Simulation summary

Formula	Space group	System	Theory	Remark	Result
PaHSe2	R3m	-	r2SCAN+rVV10 shifted to the HSE06 gap	-	calculated blueshift of the absorption onset from the bandgap 0.46 eV; direct-transition absorption onset at α = 10 × 10⁴ cm⁻¹ 2.67 eV; direct-transition absorption coefficient α(589 nm) 0.00 per μm; ideal solar conversion efficiency of a 0.5 micron thick PV cell without phonon-assisted absorption 11.0 %
Fe2CuZn	Cmm2	-	r2SCAN	-	K_0 148 GPa
monoclinic Hf3Zr2N4(110) slab	C2/m	slab thickness = 9.0 Å	HSE06	-	calculated band gap 0.00 eV
kaliochalcite (KCu2H3S2O10)	-	-	r2SCAN	-	bandgap pressure coefficient α_P -13.6 meV/GPa; calculated slope of E_g versus the natural logarithm of volume 0.71 eV; calculated change in the smallest direct energy gap per unit volumetric strain 0.74 eV; slope of ln(magnetic moment) vs. ln(volume) 0.03; bulk modulus (K) 52.0 GPa
stannite Cu2ZnSiTe4	I-42m	temperature: 300	Boltzmann equation in r2SCAN	-	average lattice thermal conductivity at 300 K from the Boltzmann transport equation with r2SCAN 8.61 W/mK; r2SCAN phonon thermal conductivity κ_ph in the direction of poorest heat conduction at 300 K 7.30 W/mK; lattice thermal conductivity anisotropy ratio κ_max/κ_min at 300 K (BTE, r2SCAN) 1.26; mean relative phonon linewidth at 300 K (BTE, r2SCAN) 1.03 %; wave-like tunneling fraction of the lattice thermal conductivity at 300 K from the Boltzmann transport equation with r2SCAN 1.36 %
tetragonal NiPd9Cu2	P4/mmm	-	r2SCAN	-	plasma energy 5.94 eV; root-mean-square Fermi velocity 4.25 ×10⁵ m/s; ħω_p,min 5.86 eV; largest intraband plasma frequency 5.98 eV
tetragonal ordered MgTe0.25Se0.5S0.25	P-4m2	Ni_Mg defect, Wyckoff position 2g (0, 0.5, 0.15), chemical potential limit giving the lowest defect formation energy	r2SCAN+rVV10 with HSE06 band edges	-	formation energy with the Fermi level at midgap 1.01 eV
tetragonal LaMg2Ge2	P4/mmm	-	r2SCAN	-	reflectance at 450 nm 53 %; reflectance at 550 nm 54 %; reflectance at 633 nm 52 %; reflectance at 650 nm 51 %
trigonal Ca3LaIr8	P3m1	-	r2SCAN	-	elastic constant C11 309 GPa; elastic constant C12 144 GPa; elastic constant C13 113 GPa; elastic constant C33 300 GPa; elastic constant C44 56.8 GPa; elastic constant C14 0.0 GPa
rhombohedral InSbSe2	R-3m	-	HSE06 + spin-orbit coupling	-	intrinsic charge-carrier density (n_i, 300 K) 2.2e+19 cm⁻³; intrinsic charge-carrier density (n_i, 600 K) 4.5e+19 cm⁻³; intrinsic charge-carrier density (n_i, 900 K) 8.9e+19 cm⁻³
orthorhombic Ta4Ga2C	Pbam	-	r2SCAN	-	reflectance at 450 nm 48 %; reflectance at 550 nm 49 %; reflectance at 633 nm 50 %; reflectance at 650 nm 50 %
triclinic Cu6OF11	P1	-	r2SCAN	-	elastic constant C45 -0.9 GPa; elastic constant C46 -3.8 GPa; elastic constant C56 -1.3 GPa
tetragonal Ba5PdSe4	I4/mmm	-	r2SCAN+rVV10	-	m_e* (DOS) 1.0 m0; conduction band effective density of states N_c at 300 K 2.6e+19 cm⁻³; E_CB2 − E_CB1 0.86 eV; m_h* 0.28 m0; valence-band density-of-states effective mass 1.1 m0; effective density of states in the valence band at 300 K 3.1e+19 cm⁻³
triclinic Li2PbSnCl8	P-1	-	r2SCAN+rVV10	-	calculated smallest valence-to-conduction band separation at the same k-point 2.94 eV; calculated band-gap energy (incl. SOC) 2.79 eV
Ca3SnO(100)/BaSe(100) heterointerface	-	-	r2SCAN+rVV10 with HSE06 band edges	-	barrier height for holes going from Ca3SnO to BaSe 3.44 eV; barrier height for electrons going from BaSe to Ca3SnO 1.02 eV
tetragonal Ba2Nb5O9	P4/mmm	-	r2SCAN	-	direction-averaged coefficient of linear thermal expansion (CLTE) at 300 K 7.2 ppm/K; linear thermal expansivity α averaged over the range 300–1000 K 8.2 ppm/K; direction-averaged linear thermal expansivity at 300 K from a full quasi-harmonic calculation 7.4 ppm/K; mode-averaged Grüneisen parameter ⟨γ⟩ at T = 300 K 1.60; thermal pressure coefficient γ_V at 300 K 4.0 MPa/K; zero-point lattice expansion ΔV/V 0.57 % of volume
diamond cubic Si	Fd-3m	-	r2SCAN	-	vibrational free energy F_vib at T = 50 K 63 meV per atom; vibrational free energy F_vib at T = 100 K 61 meV per atom; vibrational free energy F_vib at T = 200 K 54 meV per atom; vibrational free energy F_vib at T = 298 K 38 meV per atom; vibrational free energy F_vib at T = 600 K -46 meV per atom; vibrational free energy F_vib at T = 1000 K -214 meV per atom
orthorhombic Mg2CoRhSb2	Ibam	-	r2SCAN	-	shear modulus of elasticity 40.9 GPa; Young's modulus E 106 GPa; Poisson's ratio 0.29; crystallographic density D_x 6.64 g/cm³; bulk modulus (K) 84.4 GPa; elastic anisotropy index Aᵁ 0.55
rhombohedral ordered Mg0.8Hg0.2S	R3m	Co_Mg defect, Wyck. 3a, frac. coords. 0 0 0	r2SCAN with HSE06 band edges	-	zero-phonon line for electron capture in charge state +1 2.12 eV; Franck–Condon shift for electron capture at charge +1 0.25 eV; mean energy of the phonons coupled to electron capture by a center of charge +1 39 meV; S (Huang–Rhys, lower bound) for e⁻ capture at q = +1 6.4; configuration-coordinate crossing-point barrier for electron capture by the +1 charge state 3.54 eV; emission peak energy for radiative electron capture in charge state +1 1.87 eV
NbSe3(10-1) on top of Sm2O2S(0001)	-	-	r2SCAN+rVV10 with HSE06 band edges	this method failed a lab check: a barrier's change between two metals on one substrate; 4f levels left out	barrier height Φ_Bn 2.70 eV; barrier height Φ_Bp 1.23 eV
MoCoIr2	Cmcm	-	r2SCAN + spin-orbit coupling	-	Co orbital moment for magnetization along the c axis 0.049 μ_B
orthorhombic Tl2MgBrCl3	Immm	-	r2SCAN+rVV10	-	E_f -1.52 eV/atom
cubic Zr3Zn	Pm-3n	-	r2SCAN	-	C_abs/V of a small sphere in water (400–700 nm) 14 μm²/μm³; C_abs/V of a small sphere in water (700–1350 nm) 3.4 μm²/μm³
trigonal ordered HgTe0.2S0.8	P3m1	neutral V_S defect, Wyckoff position 1b at (1/3, 2/3, 0.98), in the S-rich limit	r2SCAN+rVV10	-	energy of formation with atoms fixed at their unrelaxed positions 2.70 eV